{"compound": "GeS₃Si", "space_group": "P2₁/c", "system": "sulfur vacancy, Wyckoff position 4e at (0.51, 0.74, 0.8)", "method": "HSE06", "remark": "further charges may be stable", "transition level (0/+2) above E_v [eV]": 1.23, "transition level (0/+2) below E_c [eV]": 1.67, "transition level (−2/0) above E_v [eV]": 2.25, "transition level (−2/0) below E_c [eV]": 0.65}
{"compound": "AgAsO₆Te", "space_group": "P3̄1c", "system": "tellurium-site iron", "method": "r²SCAN with HSE06 band edges", "remark": "further charges may be stable", "acceptor level (−1/0) above E_v [eV]": 0.09, "acceptor level (−1/0) below E_c [eV]": 2.02}
{"compound": "Ca(N₃)₂ (calcium azide)", "space_group": "Fddd", "system": "nitrogen-site oxygen, site multiplicity 32, Wyckoff letter h, frac. coords 0.03 0.31 1.0", "method": "r²SCAN with HSE06 band edges", "donor level (0/+1) above E_v [eV]": 1.79, "donor level (0/+1) below E_c [eV]": 2.97, "acceptor level (−1/0) above E_v [eV]": 2.55, "acceptor level (−1/0) below E_c [eV]": 2.21}
{"compound": "BiBO₃ (bismuth orthoborate)", "space_group": "P2₁/c", "system": "oxygen-site nitrogen, Wyckoff position 4e at (0.26, 0.02, 0.36)", "method": "r²SCAN with HSE06 band edges", "donor level (0/+1) above E_v [eV]": 0.30, "donor level (0/+1) below E_c [eV]": 4.13, "acceptor level (−1/0) above E_v [eV]": 1.11, "acceptor level (−1/0) below E_c [eV]": 3.32}
{"compound": "Mg2GeS4", "space_group": "Pnma", "system": "Ge vacancy", "method": "HSE06", "remark": "further charges may be stable", "double donor level (+1/+2) above E_v [eV]": 1.49, "double donor level (+1/+2) below E_c [eV]": 2.01, "donor level (0/+1) above E_v [eV]": 1.54, "donor level (0/+1) below E_c [eV]": 1.96, "transition level (−2/0) above E_v [eV]": 2.63, "transition level (−2/0) below E_c [eV]": 0.86}
{"compound": "In2TiO5", "space_group": "Pnma", "system": "Al on Ti's site", "method": "HSE06", "double donor level (+1/+2) above E_v [eV]": 0.85, "double donor level (+1/+2) below E_c [eV]": 2.84, "donor level (0/+1) above E_v [eV]": 1.10, "donor level (0/+1) below E_c [eV]": 2.59, "acceptor level (−1/0) above E_v [eV]": 1.15, "acceptor level (−1/0) below E_c [eV]": 2.54}
{"compound": "HgZnS2", "space_group": "Pmn21", "system": "S vacancy, site 2a at 0 0.11 0.61", "method": "HSE06", "transition level (0/+2) above E_v [eV]": 0.63, "transition level (0/+2) below E_c [eV]": 0.86}
{"compound": "AgCu₂PS₄", "space_group": "Pmn2₁", "system": "copper-site vanadium", "method": "HSE06", "donor level (0/+1) above E_v [eV]": 1.80, "donor level (0/+1) below E_c [eV]": 0.62, "transition level (−3/0) above E_v [eV]": 2.13, "transition level (−3/0) below E_c [eV]": 0.29}
{"compound": "Rb2Li14Pb3O14", "space_group": "Immm", "system": "N on O's site, site 8l at 0 0.19 0.37", "method": "HSE06", "triple donor level (+2/+3) above E_v [eV]": 0.97, "triple donor level (+2/+3) below E_c [eV]": 2.46, "transition level (0/+2) above E_v [eV]": 1.21, "transition level (0/+2) below E_c [eV]": 2.22, "acceptor level (−1/0) above E_v [eV]": 1.96, "acceptor level (−1/0) below E_c [eV]": 1.47}
{"compound": "CaSn2F6", "space_group": "P-1", "system": "interstitial F", "method": "HSE06", "transition level (−1/+1) above E_v [eV]": 2.02, "transition level (−1/+1) below E_c [eV]": 2.28}
{"compound": "tetradymite-type Sb₂SeTe₂", "system": "antimony self-interstitial", "method": "r²SCAN+rVV10 with HSE06 band edges", "remark": "further charges may be stable", "triple donor level (+2/+3) above E_v [eV]": 0.34, "triple donor level (+2/+3) below E_c [eV]": 0.01, "double donor level (+1/+2) above E_v [eV]": 0.34, "double donor level (+1/+2) below E_c [eV]": 0.00, "donor level (0/+1) above E_v [eV]": 0.34, "donor level (0/+1) below E_c [eV]": 0.00}
{"compound": "amorphous O-Zr-Si (16.7 at.% Zr and 16.7 at.% Si, balance O)", "system": "zirconium-site tantalum, avg. over sites", "method": "r2SCAN", "remark": "the same calculation in HSE06 failed its lab check; a learned potential made the glass", "donor level (0/+1) above E_v [eV]": 3.66, "acceptor level (−1/0) above E_v [eV]": 4.11}
{"compound": "pyrite-type GeN₂", "space_group": "Pa3̄", "system": "nitrogen-site oxygen", "method": "HSE06", "remark": "further charges may be stable", "transition level (−1/+1) above E_v [eV]": 1.20, "transition level (−1/+1) below E_c [eV]": 2.66}
{"compound": "sphalerite zinc telluride", "system": "tellurium-site antimony", "method": "r²SCAN+rVV10 with HSE06 band edges", "remark": "further charges may be stable", "acceptor level (−1/0) above E_v [eV]": 0.55, "acceptor level (−1/0) below E_c [eV]": 1.77}
{"compound": "Cu₂MgSe₃SiTe", "space_group": "Cm", "system": "tellurium-site nitrogen", "method": "DD-RSH-CAM", "acceptor level (−1/0) above E_v [eV]": 0.08, "acceptor level (−1/0) below E_c [eV]": 2.19}
{"compound": "GaTeCl", "space_group": "Pnnm", "system": "interstitial Te", "method": "HSE06", "remark": "further charges may be stable", "transition level (−2/0) above E_v [eV]": 2.53, "transition level (−2/0) below E_c [eV]": 0.50}
{"compound": "amorphous O-Hf-Si-N (18.2 at.% Hf, 18.2 at.% Si and 18.2 at.% N, balance O)", "system": "silicon-site silver, avg. over sites", "method": "r2SCAN", "remark": "the same calculation in HSE06 failed its lab check in oxides; a learned potential made the glass", "acceptor level (−1/0) above E_v [eV]": 0.80, "double acceptor level (−2/−1) above E_v [eV]": 1.42, "triple acceptor level (−3/−2) above E_v [eV]": 1.58, "transition level (−2/0) above E_v [eV]": 1.11, "transition level (−3/−1) above E_v [eV]": 1.50}
{"compound": "Ga₂GeTe", "space_group": "I4̄2d", "system": "tellurium-on-germanium antisite defect", "method": "r²SCAN+rVV10 with HSE06 band edges", "remark": "further charges may be stable", "double donor level (+1/+2) above E_v [eV]": 1.12, "double donor level (+1/+2) below E_c [eV]": 0.01, "donor level (0/+1) above E_v [eV]": 1.13, "donor level (0/+1) below E_c [eV]": 0.00}
{"compound": "AgAsGa₂Se₂", "space_group": "I4̄m2", "system": "arsenic-site carbon", "method": "HSE06", "acceptor level (−1/0) above E_v [eV]": 0.06, "acceptor level (−1/0) below E_c [eV]": 0.86}
{"compound": "chalcopyrite BeGeN₂", "system": "beryllium-on-germanium antisite defect", "method": "DD-RSH-CAM", "transition level (+3/+4) above E_v [eV]": 0.10, "transition level (+3/+4) below E_c [eV]": 5.03, "triple donor level (+2/+3) above E_v [eV]": 0.41, "triple donor level (+2/+3) below E_c [eV]": 4.72, "transition level (−1/+2) above E_v [eV]": 1.03, "transition level (−1/+2) below E_c [eV]": 4.10}
{"compound": "MgZnO2", "space_group": "Pmc21", "system": "interstitial H", "method": "r²SCAN with HSE06 band edges", "transition level (−1/+1) above E_v [eV]": 3.63, "transition level (−1/+1) below E_c [eV]": 0.23}
{"compound": "beta-Si3N4", "space_group": "P63/m", "system": "Si on N's site next to a vacancy of N", "method": "HSE06", "remark": "Si_N–v_N(-4) may not be converged; at or just beyond a band edge in HSE06", "transition level (−4/−3) above E_v [eV]": 5.84, "transition level (−4/−3) below E_c [eV]": -0.06}
{"compound": "CHo₂N₆Si₄", "space_group": "P2₁/c", "system": "silicon-site phosphorus, Wyckoff position 4e at (0.5, 0.52, 0.25)", "method": "r²SCAN with HSE06 band edges", "remark": "further charges may be stable; 4f levels left out", "transition level (−1/+1) above E_v [eV]": 4.05, "transition level (−1/+1) below E_c [eV]": 0.38}
{"compound": "zinc-blende indium phosphide", "system": "phosphorus-site selenium adjacent to indium-site silicon", "method": "HSE06", "remark": "at or just beyond a band edge in HSE06", "transition level (0/+2) above E_v [eV]": 1.36, "transition level (0/+2) below E_c [eV]": -0.01}